First-principles data

1. intermetallic Ba3Cu in No. 65: MACE-MPA-0 (machine-learned potential) unit-cell volume (8 atoms) 426.9 Å³, volume per atom 53.36 Å³
2. zirconium molybdenum chromium nitride (Zr2Mo5CrN8) in No. 10: DFT (PBEsol) conventional cell volume (16 atoms) 161.3 Å³, volume per atom 10.08 Å³
3. manganese rhodium antimonide (Mn2Rh3Sb) in No. 164: r2SCAN meta-GGA conventional cell volume 89.88 Å³, number of formula units Z 1
4. tin titanium oxide (Sn2TiO4) in No. 164: r2SCAN+rVV10 unit-cell volume 232.4 Å³, number of atoms in the cell 14, volume per atom 16.60 Å³
5. Sr2PrSbO6 in No. 14: HSE06 hybrid DFT volume of the conventional unit cell (Z = 2) 297.4 Å³, volume per atom 14.87 Å³
6. Al4N2PSb in No. 6: BLYP cell volume V 136.9 Å³, number of atoms in the cell 8
7. vanadium(V) oxide in No. 43: r2SCAN meta-GGA conventional cell volume 1089 Å³, number of formula units Z 8, volume per atom 19.45 Å³
8. zinc-blende CdSe in F-43m: bond-order (force field) unit-cell volume 220.8 Å³, number of atoms in the cell 8